SrZrSe3 (Pnma) was studied in HSE06, with r²SCAN's spin-orbit correction, where its theoretical band gap in the cell equals 0.57 eV.